{"formula": "PbO2", "sg": "Pnma", "case": "substitutional Nb on the Pb site, 25% Nb", "xc": "SCAN", "density of states within about 0.4 eV of the Fermi level [states/eV per atom]": 0.146}
{"formula": "Zr2Si", "sg": "I4/mcm", "case": "substitutional Pb on the Si site, 1 in 8", "xc": "optB88-vdW", "density of states within about 0.4 eV of the Fermi level [states/eV per atom]": 0.625}
{"formula": "HfLaBa2O6", "sg": "C2/m", "xc": "PBEsol", "density of states within about 0.4 eV of the Fermi level [states/eV per atom]": 0.837, "shear modulus (Hill average) [GPa]": 43.09, "Young's modulus (Hill average) [GPa]": 114.6, "Poisson's ratio (Hill average)": 0.330, "longitudinal speed of sound in a polycrystal [km/s]": 4.915, "transverse speed of sound in a polycrystal [km/s]": 2.478}
{"formula": "RhAgCu5Al", "sg": "Pmm2", "xc": "r2SCAN", "density of states within about 0.4 eV of the Fermi level [states/eV per atom]": 0.429}
{"formula": "SnGa2Au5La", "sg": "P4/mmm", "case": "neutral Au vacancy (8-fold site), 36-atom cell", "xc": "HISS", "density of states within about 0.4 eV of the Fermi level [states/eV per atom]": 0.319}
{"formula": "Zr2Ti3VC6", "sg": "P4/mmm", "case": "Hf substituting for Zr, 1 in 8", "xc": "PBEsol", "density of states within about 0.4 eV of the Fermi level [states/eV per atom]": 0.281}
{"formula": "PbTi8O9", "sg": "R3m", "case": "middle pair", "xc": "r2SCAN+SOC", "density of states within about 0.4 eV of the Fermi level [states/eV per atom]": 0.291}
{"formula": "MoVTa2C2", "sg": "P3m1", "case": "substitutional W on the vanadium site, 1 in 4", "xc": "r2SCAN+rVV10", "density of states within about 0.4 eV of the Fermi level [states/eV per atom]": 0.400}